{"formula": "Ti2MoWS8", "sg": "Pm", "xc": "GFN1-xTB (tight binding)", "remark": "doubtful: it relaxed to a cell whose proportions differ from the given one's by over 8%", "cell volume [Å³]": 204.4, "number of formula units Z": 1, "volume per atom [Å³]": 17.03}